1T-titanium(IV) sulfide (0001), S termination above Ti / r²SCAN+rVV10 / cleavage energy 22.7 meV Å⁻² / isotropic surface stress f (tensile positive) 0.0 N/m
CuIrB in Fdd2, #43 / r²SCAN / ⟨q_Bader⟩(Ir) -0.54 e / ⟨q_Bader⟩(Cu) 0.35 e / ⟨q_Bader⟩(B) 0.19 e
MgTe₉ in C2, #5 / r²SCAN / heat of formation -0.17 eV per atom
Ruddlesden–Popper potassium tetrafluoronickelate, at 300 K / r²SCAN+U / frequency ω at which the normalized cumulative κL of 100 nm grains reaches 50% 77 cm-1 / frequency ω at which the normalized cumulative κL of 100 nm grains reaches 90% 269 cm-1
Ti₄CN₃ in Pm-3m, #221 / r²SCAN / heat of formation -1.73 eV per atom
RuN2 in Pnnm, at 300 K / r²SCAN / frequency ω at which the normalized cumulative κL of 100 nm grains reaches 50% 146 cm-1 / frequency ω at which the normalized cumulative κL of 100 nm grains reaches 90% 311 cm-1
zinc(II) oxide, diffusion of the Ti_Zn-Vac_Zn complex, q=0 / HSE (remark: this method missed its lab check) / migration barrier in the (0 0 1) plane 1.58 eV
BeAg₂SiS₄ in I-4, #82, compare: mixture / BEEF-vdW / energy of formation ΔEf at the BEEF-vdW level -0.557 eV per atom / BEEF-vdW ensemble standard deviation of the formation energy 0.099 eV per atom / spread of ΔE = E − E(competing-phase mixture) 26 meV/atom / ensemble probability of stability against decomposition into its competing phases 30 %
TlAlTiO4 in Imm2 / r²SCAN / computed bandgap energy 3.58 eV
zinc indium telluride in P-42m, #111, free carriers (electrons) / r²SCAN with spin–orbit coupling (remark: The undoped crystal's own electrons and holes change the coefficient by 10 μV/K or more up to 10¹⁸ per cm³ at 900 K, and the second set's often at heavier doping and lower temperature too. Those values hang on the gap, and on giving electrons and holes the same relaxation time. r2SCAN usually makes a gap too narrow. HSE06 gives these bands a gap of 1.23 eV) / S (300 K, doping 1e+18 cm⁻³) -403 μV K⁻¹ / S (300 K, doping 1e+19 cm⁻³) -218 μV K⁻¹ / S (300 K, doping 1e+20 cm⁻³) -79 μV K⁻¹
NbTl₃S₄ in I-43m, #217 / r²SCAN+rVV10 / E above hull 0.0 meV/atom / atomization energy per atom 4.04 eV per atom / crystal density 6.22 g/cm³ / formation energy with SOC -0.714 eV per atom
Au₂BaO₄ in I4₁/a, #88, holes / r²SCAN with spin–orbit coupling (remark: The holes are so heavy that they may hop rather than move in bands, which the calculation assumes) / S (600 K, doping 1e+18 cm⁻³) 827 μV K⁻¹ / S (600 K, doping 1e+19 cm⁻³) 628 μV K⁻¹ / S (600 K, doping 1e+20 cm⁻³) 431 μV K⁻¹ / S (600 K, doping 1e+21 cm⁻³) 239 μV K⁻¹